LiRuIn2 (Fm-3m) was studied in DFT-PBEsol, where its formation enthalpy equals -0.2 eV atom⁻¹.
Within r²SCAN+SOC, hexagonal Mn5Si3 (P6_3/mcm, hexagonal) is found to have a magnetocrystalline anisotropy constant of 0.46 MJ/m³, an E_MAE of 0.058 meV per magnetic atom, an anisotropy field of 0.71 T, a κ (magnetic hardness) of 0.47, an upper limit of the energy product of 511 kJ/m³ and a spin-only magnetisation of 1.61 T.
Within DFT (r2SCAN), Pb4Zn2N2AsP (Pm) (remark: doubtful: the gap is so narrow that the bands may be inverted) is found to have a hole eff. mass (directional harmonic avg.) of 0.668 m₀.
Cs6AuH5 (C2/m, monoclinic) was studied in r²SCAN+rVV10, where its effective mass of holes at 5° to the ab-plane normal equals 0.77 m₀, its mh* along b equals 0.80 m₀ and its hole effective mass at 5° from the a axis equals 0.81 m₀.
Within r²SCAN+rVV10, a-Si0.72Zr0.21Al0.07O0.405N1.04 (remark: a learned potential made the glass) is found to have a Cahill minimum lattice thermal conductivity at 300 K of 1.4 W/(m K), a glass-limit thermal conductivity from Cahill's formula for T ≫ ΘD of 1.8 W/(m K), a longitudinal speed of sound of 7.88 km/s and a transverse sound speed cT of 4.43 km/s.
Ti3Ge (100) (I-4, tetragonal) was studied in DFT (r2SCAN), where its surface formation energy equals 1.9 J m-2.
Within DFT (r2SCAN), MnRh5Se8 (F-43m) is found to have a magnetic moment per atom of 0.1 μ_B/atom.
Within MACE-MPA-0 (machine-learned potential), a Sb atom occupying a S lattice site in Li2CuAsS4 (I-42m, tetragonal) (1/20 substitution) is found to have a substitution energy of 1.5 eV.
HfTeO5 (C2/c) (at 300 K) was studied in DFT (r2SCAN), where its heat-carrier mean free path (median) equals 40 nm, its median group velocity vg of the heat carriers equals 4.2 km/s and its median lifetime of heat-carrying phonons equals 9.0 ps.
A Ce atom occupying a Ti lattice site in anatase (TiO2) was studied in hybrid DFT (HSE06), where its donor level (+/0) above Ev equals 0.78 eV and its donor level (+/0) below Ec equals 2.89 eV.
Within SevenNet-0 (machine-learned potential), KInC2O6 (R-3, rhombohedral) is found to have an average volume per atom of 14 Å³/atom.
Sr2Rh6As5 (I4/mmm, tetragonal) was studied in DFT (r2SCAN), where its σ_abs/V for a small spherical nanoparticle in water at λ = 400–700 nm equals 20 μm²/μm³ and its σ_abs/V for a small spherical nanoparticle in water at λ = 700–1350 nm equals 6.1 μm²/μm³.
Within r²SCAN+U, RbTl2Ni2F7 (I4/mmm, tetragonal) is found to have a m* of holes parallel to the (001) plane of 1.3 m₀.
Within DFT (r2SCAN), Nb2Ir2GaBi (I-42d, tetragonal) is found to have a main component Vzz of the EFG tensor at Nb of -3.76 ×10²¹ V/m², an asymmetry parameter of the electric field gradient at Nb of 0.90, an abs(CQ) for Nb of 29.1 MHz, a highest-frequency Nb NQR line of 4.51 MHz, a main component Vzz of the EFG tensor at Ga of -0.89 ×10²¹ V/m² and an asymmetry parameter of the electric field gradient at Ga of 0.00.
Within r²SCAN+U, Ni2PdF8 (C2/m, monoclinic) (calculated at 600 K) is found to have a frequency at 50% cumulative lattice thermal conductivity of 54 cm⁻¹ and a frequency at 90% cumulative lattice thermal conductivity of 157 cm⁻¹.
Within DFT (r2SCAN), Ti3MoGa (C2/m) is found to have a Fermi-level density of states of 0.73 per eV per atom.
Within MACE-MPA-0+D3(BJ) (machine-learned potential), PbSbNO2 (Ima2, orthorhombic) is found to have a lowest Γ-point phonon frequency excluding acoustic modes (imaginary reported as negative) of -75.12 cm⁻¹.
UOIBr (Pc, monoclinic) was studied in r²SCAN+rVV10, where its magnetic moment per atom equals 0.5 μ_B/atom.
Within r²SCAN+rVV10, a-Ge39Te32Se29 (remark: a learned potential made the glass; this method failed its lab check; its conductivities tend to be low) is found to have a vibrational thermal conductivity at 100 K in the Allen–Feldman model of 0.132 W/(m K), a vibrational thermal conductivity at 150 K in the Allen–Feldman model of 0.139 W/(m K), a vibrational thermal conductivity at 200 K in the Allen–Feldman model of 0.142 W/(m K), a vibrational thermal conductivity at 250 K in the Allen–Feldman model of 0.143 W/(m K), a vibrational thermal conductivity at 400 K in the Allen–Feldman model of 0.145 W/(m K) and a vibrational thermal conductivity at 500 K in the Allen–Feldman model of 0.145 W/(m K).
Within DFT (r2SCAN), NiPdP (P4/nmm) (remark: elastically unstable) is found to have a mass per unit volume of 8.46 g/cm^3.
Within r²SCAN+U, NiAsO2 (R-3m, rhombohedral) is found to have a reflectance (λ = 450 nm) of 38 %, a reflectance (λ = 550 nm) of 48 %, a reflectance (λ = 633 nm) of 51 % and a reflectance (λ = 650 nm) of 51 %.
MgTlO6I (P312, trigonal) was studied in DFT-PBEsol, where its lowest Γ-point phonon frequency excluding acoustic modes (imaginary reported as negative) equals 91.73 cm⁻¹.
Within DFT (r2SCAN), tetragonal NbRu is found to have a mass per unit volume of 10.19 g/cm^3, an energy relative to the most stable decomposition products of 94 meV atom⁻¹, a cohesive energy per atom of 6.58 eV atom⁻¹ and an electronic density of states at the Fermi level N(EF) of 1.14 per eV per atom.
CrFeB2 (Pmc2_1, orthorhombic) was studied in r²SCAN+SOC, where its spin-only magnetisation equals 1.25 T.
Sn3Si5 (I-42m) was studied in HSE12, where its theoretical band gap equals 1.2 eV.
C28H28Br2N4O10Zn (P-1, triclinic) was studied in r²SCAN+rVV10, where its dNN(H–O) equals 0.98 Å, its dNN(N–H) equals 1.01 Å, its dNN(H–C) equals 1.08 Å, its dNN(C–O) equals 1.24 Å, its dNN(N–C) equals 1.33 Å and its closest C–C contact distance equals 1.38 Å.
Pd2InBi (P4/mmm, tetragonal) was studied in DFT (r2SCAN), where its hyperbolic bandwidth equals 0.00 eV and its average interband ε₂ between 800 and 2500 nm equals 26.
Ba3Sr13 (Amm2, orthorhombic) was studied in DFT (r2SCAN) (remark: metallic, and in good metals electrons carry most of the heat), where its Pugh's ratio B/G equals 1.79, its longitudinal speed of sound equals 2.59 km/s, its speed of sound (transverse waves) equals 1.47 km/s, its average sound velocity equals 1.63 km/s, its Debye temperature θD equals 126 K and its κL,min equals 0.21 W/(m K).
Within DFT (r2SCAN), Ba2MgGa4Ge3 (P-4m2) is found to have a lightness (L*) of 80, an a* coordinate in CIELAB color space of 1, a CIELAB b* (+ yellow, − blue) of -2 and a C*ab of 2.
Within DFT (r2SCAN), YbPdGa (Pnma, orthorhombic) is found to have an ytterbium 5d occupation number per atom of 1.8, a band center ε_5d − EF of occupied Yb states of -3.19 eV, an ytterbium 4f occupation number per atom of 13.7, a band center ε_4f − EF of occupied Yb states of -0.34 eV, a palladium 4d occupation number per atom of 9.2 and a band center ε_4d − EF of occupied Pd states of -3.47 eV.
Within DFT (r2SCAN), Mg2Al3MoS8 (R-3m) is found to have an n-type DOS effective mass of 1.4 m₀, an effective density of states for electrons at T = 300 K of 4.4e+19 cm⁻³, a splitting between the lowest CB and the next like-spin CB of 0.11 eV, a mh* of 9.6 m₀, a m*_DOS,h of 19 m₀ and a VB effective density of states at 300 K of 2e+21 cm⁻³.
HfFe4Rh (F-43m, cubic) was studied in DFT (r2SCAN), where its closest Fe–Fe contact distance equals 2.42 Å, its dNN(Fe–Rh) equals 2.85 Å and its dNN(Hf–Fe) equals 2.85 Å.